CePdAs [P63/mmc, no. 194], (10-10)-oriented surface, top layer PdAs, then 2 Ce by r²SCAN → shift of the outer Pd atoms toward the vacuum, relative to the slab midplane -0.12 Å, shift of the outer As atoms toward the vacuum, relative to the slab midplane -0.11 Å
LaMg2Ge [P4/mmm, no. 123] by r²SCAN → ρλ along the worst axis 16.5 ×10⁻¹⁶ Ω m²